Computed values

Within r2SCAN meta-GGA, RhRuCrGe (F-43m) is found to have a distance to the convex hull of 72 meV atom⁻¹, a cohesive energy of 5.08 eV per atom, a density of states at the Fermi level of 0.81 per eV per atom, a Sommerfeld constant without mass enhancement of 7.64 mJ/(mol K²) and a volumetric mass density of 10.08 g/cm³.
Within r2SCAN meta-GGA, Ni3Co3Nb2 (Pmmm) is found to have a distance to the convex hull of 52 meV atom⁻¹, a cohesive energy of 5.25 eV per atom, a density of states at the Fermi level of 0.55 per eV per atom, a Sommerfeld constant without mass enhancement of 10.32 mJ/(mol K²) and a volumetric mass density of 9.41 g/cm³.
Sc4PBr5 (C2/m) was studied in r²SCAN+rVV10, where its distance to the convex hull equals 13 meV atom⁻¹, its cohesive energy equals 4.53 eV per atom, its density of states at the Fermi level equals 0.34 per eV per atom, its Sommerfeld constant without mass enhancement equals 7.9 mJ/(mol K²) and its volumetric mass density equals 4.23 g/cm³.
Ga5IrTi6 (Immm) was studied in r2SCAN meta-GGA, where its distance to the convex hull equals 15 meV atom⁻¹, its cohesive energy equals 4.71 eV per atom, its density of states at the Fermi level equals 0.65 per eV per atom, its Sommerfeld constant without mass enhancement equals 18.5 mJ/(mol K²), its volumetric mass density equals 7.49 g/cm³ and its formation energy with SOC equals -0.591 eV per atom.
Within r2SCAN meta-GGA, GaRuCoFe (F-43m) is found to have a distance to the convex hull of 55 meV atom⁻¹, a cohesive energy of 4.85 eV per atom, a density of states at the Fermi level of 0.58 per eV per atom, a Sommerfeld constant without mass enhancement of 5.48 mJ/(mol K²) and a volumetric mass density of 9.50 g/cm³.
Within r2SCAN meta-GGA, MgNb2Ru3 (P4/mmm) is found to have a distance to the convex hull of 0.0 meV atom⁻¹, a cohesive energy of 5.94 eV per atom, a density of states at the Fermi level of 0.26 per eV per atom, a Sommerfeld constant without mass enhancement of 3.72 mJ/(mol K²) and a volumetric mass density of 9.08 g/cm³.
Within r²SCAN+rVV10, CeCdBi2 (I4/mmm) is found to have a distance to the convex hull of 45 meV atom⁻¹, a cohesive energy of 3.24 eV per atom, a density of states at the Fermi level of 0.63 per eV per atom, a Sommerfeld constant without mass enhancement of 5.96 mJ/(mol K²), a volumetric mass density of 9.65 g/cm³ and a formation energy with SOC of -0.535 eV per atom.
Within r2SCAN meta-GGA, Ag4Mg7Ba3 (C2/m) is found to have a distance to the convex hull of 45 meV atom⁻¹, a cohesive energy of 2.26 eV per atom, a density of states at the Fermi level of 0.66 per eV per atom, a Sommerfeld constant without mass enhancement of 21.8 mJ/(mol K²) and a volumetric mass density of 4.38 g/cm³.
Y10SiSb5 (Pmc21) was studied in r²SCAN+rVV10, where its distance to the convex hull equals 5 meV atom⁻¹, its cohesive energy equals 4.96 eV per atom, its density of states at the Fermi level equals 0.68 per eV per atom, its Sommerfeld constant without mass enhancement equals 25.6 mJ/(mol K²), its volumetric mass density equals 5.78 g/cm³ and its formation energy with SOC equals -1.070 eV per atom.
Within r2SCAN meta-GGA, ScCrZn4 (F-43m) is found to have a distance to the convex hull of 11 meV atom⁻¹, a cohesive energy of 2.49 eV per atom, a density of states at the Fermi level of 0.22 per eV per atom, a Sommerfeld constant without mass enhancement of 3.12 mJ/(mol K²) and a volumetric mass density of 6.50 g/cm³.
Within r2SCAN meta-GGA, In2Ir12Si7 (P-6) is found to have a distance to the convex hull of 83 meV atom⁻¹, a cohesive energy of 6.38 eV per atom, a density of states at the Fermi level of 0.35 per eV per atom, a Sommerfeld constant without mass enhancement of 17.4 mJ/(mol K²), a volumetric mass density of 14.65 g/cm³ and a formation energy with SOC of -0.496 eV per atom.
Y4BBr6 (C2/c) was studied in r²SCAN+rVV10, where its distance to the convex hull equals 0.0 meV atom⁻¹, its cohesive energy equals 4.72 eV per atom, its density of states at the Fermi level equals 0.30 per eV per atom, its Sommerfeld constant without mass enhancement equals 7.7 mJ/(mol K²) and its volumetric mass density equals 4.60 g/cm³.
Pt2NiMo (Pmmn) was studied in r2SCAN meta-GGA, where its distance to the convex hull equals 10 meV atom⁻¹, its cohesive energy equals 5.69 eV per atom, its density of states at the Fermi level equals 0.89 per eV per atom, its Sommerfeld constant without mass enhancement equals 8.36 mJ/(mol K²), its volumetric mass density equals 16.09 g/cm³ and its formation energy with SOC equals -0.274 eV per atom.
Within r2SCAN meta-GGA, Zn5Zr4La (P4/mmm) is found to have a distance to the convex hull of 28 meV atom⁻¹, a cohesive energy of 3.70 eV per atom, a density of states at the Fermi level of 0.47 per eV per atom, a Sommerfeld constant without mass enhancement of 11.0 mJ/(mol K²) and a volumetric mass density of 7.00 g/cm³.
SnEuP (P4/nmm) was studied in r²SCAN+rVV10, where its distance to the convex hull equals 0.0 meV atom⁻¹, its cohesive energy equals 4.12 eV per atom, its density of states at the Fermi level equals 0.58 per eV per atom, its Sommerfeld constant without mass enhancement equals 4.11 mJ/(mol K²), its volumetric mass density equals 6.42 g/cm³ and its formation energy with SOC equals -0.986 eV per atom.
Within r2SCAN meta-GGA, FeMn4Nb (F-43m) is found to have a distance to the convex hull of 161 meV atom⁻¹, a cohesive energy of 3.88 eV per atom, a density of states at the Fermi level of 0.69 per eV per atom, a Sommerfeld constant without mass enhancement of 9.72 mJ/(mol K²) and a volumetric mass density of 7.69 g/cm³.
NiCo2Ti2 (Cmcm) was studied in r2SCAN meta-GGA, where its distance to the convex hull equals 94 meV atom⁻¹, its cohesive energy equals 5.00 eV per atom, its density of states at the Fermi level equals 0.57 per eV per atom, its Sommerfeld constant without mass enhancement equals 6.65 mJ/(mol K²) and its volumetric mass density equals 7.08 g/cm³.
Pu2NaCl8 (C2/m) was studied in r²SCAN+rVV10, where its distance to the convex hull equals 31 meV atom⁻¹, its cohesive energy equals 3.98 eV per atom, its density of states at the Fermi level equals 0.95 per eV per atom, its Sommerfeld constant without mass enhancement equals 24.8 mJ/(mol K²), its volumetric mass density equals 4.25 g/cm³ and its formation energy with SOC equals -2.247 eV per atom.
Within r2SCAN meta-GGA, WTi8Sb2 (Immm) is found to have a distance to the convex hull of 90 meV atom⁻¹, a cohesive energy of 4.84 eV per atom, a density of states at the Fermi level of 0.62 per eV per atom, a Sommerfeld constant without mass enhancement of 16.1 mJ/(mol K²), a volumetric mass density of 6.81 g/cm³ and a formation energy with SOC of -0.236 eV per atom.
Within r2SCAN meta-GGA, Rh2HfEu (P4/mmm) is found to have a distance to the convex hull of 0.0 meV atom⁻¹, a cohesive energy of 5.60 eV per atom, a density of states at the Fermi level of 0.56 per eV per atom, a Sommerfeld constant without mass enhancement of 5.28 mJ/(mol K²), a volumetric mass density of 11.54 g/cm³ and a formation energy with SOC of -0.756 eV per atom.
PtCo2 (C2/m) was studied in r2SCAN meta-GGA, where its distance to the convex hull equals 40 meV atom⁻¹, its cohesive energy equals 5.13 eV per atom, its density of states at the Fermi level equals 0.81 per eV per atom, its Sommerfeld constant without mass enhancement equals 5.76 mJ/(mol K²), its volumetric mass density equals 13.87 g/cm³ and its formation energy with SOC equals -0.074 eV per atom.
Within r2SCAN meta-GGA, ZnCuTi2 (P4/mmm) is found to have a distance to the convex hull of 41 meV atom⁻¹, a cohesive energy of 3.85 eV per atom, a density of states at the Fermi level of 0.68 per eV per atom, a Sommerfeld constant without mass enhancement of 6.44 mJ/(mol K²) and a volumetric mass density of 6.30 g/cm³.
Sn2Au6Ca (P4/mmm) was studied in r2SCAN meta-GGA, where its distance to the convex hull equals 122 meV atom⁻¹, its cohesive energy equals 3.46 eV per atom, its density of states at the Fermi level equals 0.29 per eV per atom, its Sommerfeld constant without mass enhancement equals 6.21 mJ/(mol K²), its volumetric mass density equals 12.46 g/cm³ and its formation energy with SOC equals -0.219 eV per atom.
Within r2SCAN meta-GGA, TiCrCuS4 (Ima2) is found to have a distance to the convex hull of 0.0 meV atom⁻¹, a cohesive energy of 4.56 eV per atom, a density of states at the Fermi level of 0.03 per eV per atom, a Sommerfeld constant without mass enhancement of 0.49 mJ/(mol K²) and a volumetric mass density of 3.96 g/cm³. As measured, TiCrCuS4 (spinel, Fd-3m) has a density of 3.93 g/cm³ (X-ray density).